Calculated properties

| Crystal | Space group | Method | VB effective density of states at 300 K [per cm³] | Energy separation to the next valence band of the same spin [eV] | Energy distance to the opposite-spin VBM [eV] |
|---|---|---|---|---|---|
| Cs2Co2PaO6 | P21/m | r2SCAN+U | 3e+20 | 0.04 | 0.29 |
| Ca4Al3CrSiBO14 | P1 | r2SCAN+U | 5.8e+20 | 0.10 | 0.90 |
| CoNb3(PO4)6 | P1 | r2SCAN+U | 1.2e+21 | 0.00 | 0.02 |
| KLi2SnF8 | P-1 | r²SCAN | 1.1e+21 | 0.22 | 0.35 |
| SnMoF6 | C2/m | r2SCAN+U | 7.6e+19 | 0.32 | 0.62 |
| PbMn2F8 | I-42m | r2SCAN+U | 2.7e+20 | 0.66 | 1.35 |
| NbSBr | F-43m | r²SCAN | 8.5e+20 | 0.03 | 0.36 |
| Mn5Cr(PO4)6 | P1 | r2SCAN+U | 2.3e+20 | 0.31 | 0.23 |